Compound; Space group; Case; Theory; Remark; Result
Ga4Mn2Ti; I4/mmm, no. 139; -; r2SCAN; -; "slope of ln(magnetic moment) vs. ln(volume) 1.86; K 87.2 GPa"
Fe0.68Sc0.07B0.25 glass; -; -; r2SCAN; a learned potential made the glass; "mass per unit volume 6.681 g/cc; energy of formation -0.031 eV atom⁻¹"
GaAl4Sb5; Imm2; -; r2SCAN+rVV10 and r2SCAN; -; "stiffness matrix element C44 41.5 GPa; stiffness matrix element C55 41.6 GPa; stiffness matrix element C66 22.8 GPa"
Co4CuAl5; P4/mmm; (110) surface, 8.0 Å film; HSE12s; -; calculated E_g 0.00 eV